Calculated properties

When Y4Bi3P (space group Cmmm) is calculated with r2SCAN+rVV10, the average interband dielectric loss factor ε″ over the 800–2500 nm band is 10.
We ran DFT (LDA) on Sn2Sb2Te3Se2 (space group Cm) and found that its volume is 30 Å³ per atom.
We ran r2SCAN+D3(BJ) on ordered Al0.75Ga0.25Se0.5S0.5 (space group Cm) and found that its CBM effective mass is 0.56 m₀.
We ran r2SCAN+rVV10 on CrGeTe3(0001) with a V2O5(001) overlayer and found that its work of separation per unit area is 0.29 J/m^2, its closest atomic contact across the interface is 2.96 Å and its dipole-induced potential shift at the interface is 2.00 eV.
When NbPSi (space group P4/nmm) (+1.5% shear strain between [001] and [110]) is calculated with DFT-PBEsol, the D(E) averaged from about 0.2 eV below to about 0.2 eV above E_F is 0.210 states/eV per atom, the energy relative to the unstrained structure is 0.112 meV/atom and the shear stress is 0.479 GPa.
When Ag2Sc2Y (space group Cmcm) is calculated with DFT-r2SCAN, the ε_2 at 0.5 eV excluding the intraband (Drude) term is 73, the ε_2 at 0.75 eV excluding the intraband (Drude) term is 47, the ε_2 at 1 eV excluding the intraband (Drude) term is 23, the ε_2 at 1.25 eV excluding the intraband (Drude) term is 15, the ε_2 at 1.5 eV excluding the intraband (Drude) term is 13 and the ε_2 at 2 eV excluding the intraband (Drude) term is 10.
When a CdI2/In2Se3-oct heterobilayer is calculated with r2SCAN+rVV10, the binding energy between the layers is 10.7 meV/Å^2, the interlayer distance is 3.66 Å and the interface dipole (ID) is -0.0998 eV.
We ran DFT-HSE06 on FN2Rb2 (space group C2/m) and found that its maximum absolute local magnetic moment on N (atomic-sphere integration) is 0.14 μB.